When Ge at the Nb position (Ge_Nb) in Nb28.57O71.43 glass is calculated with HSE06 hybrid DFT (remark: this method failed its lab check; a learned potential made the glass; the carrier often lies away from the defect), the site-to-site standard deviation of the ε(-1/-2) transition level relative to the valence band maximum is 0.15 eV and the site-to-site standard deviation of the ε(-2/-3) transition level relative to the valence band maximum is 0.48 eV.
When Ti2Pt2InBi [I-42d, no. 122] is calculated with MACE-MPA-0+D3(BJ) (machine-learned potential), the Voigt–Reuss–Hill shear modulus is 37.70 GPa, the Young's modulus (Voigt–Reuss–Hill average) is 103.2 GPa, the elastic tensor component C11 is 168.1 GPa, the elastic tensor component C12 is 113.3 GPa, the elastic tensor component C13 is 110.8 GPa and the elastic tensor component C33 is 176.0 GPa.